Q: What does r²SCAN give for Ge3SiO8 (P21/c)?
A: The hole self-trapping energy is 0.13 eV and the position of the hole polaron level relative to the valence band edge is 0.91 eV.

Task: estimate the r²SCAN result for Be2 O7 P2 (Pmn21).
Answer: hole self-trapping energy 1.16 eV and position of the hole polaron level relative to the valence band edge 2.69 eV

Task: estimate the r²SCAN+rVV10 result for RbSnCl3 (Pnma).
Answer: hole self-trapping energy 1.17 eV and position of the hole polaron level relative to the valence band edge 2.64 eV

Task: estimate the r²SCAN+rVV10 result for YAlO3 (R-3c).
Answer: hole self-trapping energy 0.47 eV and position of the hole polaron level relative to the valence band edge 1.47 eV